I2 O1 Pb2 [C2/m, #12] | r2SCAN+rVV10 | Pb 6s orbital occupancy per atom 1.9 | occupied Pb 6s band center relative to the valence band maximum -6.34 eV | Pb 6p orbital occupancy per atom 1.3 | occupied Pb 6p band center relative to the valence band maximum -2.57 eV | O 2p orbital occupancy per atom 4.9 | occupied O 2p band center relative to the valence band maximum -2.27 eV
Bi3TiNbO9 [I4mm] | DFT-r2SCAN | Nb 4d orbital occupancy per atom 2.5 | occupied Nb 4d band center relative to the valence band maximum -4.09 eV | O 2p orbital occupancy per atom 4.9 | occupied O 2p band center relative to the valence band maximum -2.71 eV
C15H17AgN2O2S [P-1, #2] | r2SCAN+rVV10 | Ag 4d orbital occupancy per atom 9.8 | occupied Ag 4d band center relative to the valence band maximum -2.31 eV | C 2p orbital occupancy per atom 2.9 | occupied C 2p band center relative to the valence band maximum -4.84 eV | O 2p orbital occupancy per atom 4.8 | occupied O 2p band center relative to the valence band maximum -3.60 eV
Cu4 S1 Te3 [Pmn21, #31] | DFT-r2SCAN | Cu 3d orbital occupancy per atom 9.7 | Cu 3d-band center vs. E_F (occupied states) -2.71 eV | Te 5s orbital occupancy per atom 1.8 | Te 5s-band center vs. E_F (occupied states) -11.32 eV | Te 5p orbital occupancy per atom 4.5 | Te 5p-band center vs. E_F (occupied states) -2.79 eV
Ga1 Mg2 Ni2 [Immm, #71] | DFT-r2SCAN | Ni 3d orbital occupancy per atom 9.0 | Ni 3d-band center vs. E_F (occupied states) -1.81 eV | Ga 4s orbital occupancy per atom 1.5 | Ga 4s-band center vs. E_F (occupied states) -6.87 eV | Ga 4p orbital occupancy per atom 3.0 | Ga 4p-band center vs. E_F (occupied states) -3.45 eV
Sr2Pd5Au12 [R-3m] | DFT-r2SCAN | Pd 4d orbital occupancy per atom 9.5 | Pd 4d-band center vs. E_F (occupied states) -2.22 eV | Au 5d orbital occupancy per atom 9.8 | Au 5d-band center vs. E_F (occupied states) -4.27 eV
Hf1 Ni15 Sb4 [P4/mmm, #123] | DFT-r2SCAN | Hf 5d orbital occupancy per atom 3.2 | Hf 5d-band center vs. E_F (occupied states) -3.38 eV | Ni 3d orbital occupancy per atom 8.9 | Ni 3d-band center vs. E_F (occupied states) -2.09 eV | Sb 5s orbital occupancy per atom 1.6 | Sb 5s-band center vs. E_F (occupied states) -11.12 eV
Al1 La1 Y4 [P4/mmm, #123] | DFT-r2SCAN | Al 3p orbital occupancy per atom 2.3 | Al 3p-band center vs. E_F (occupied states) -1.86 eV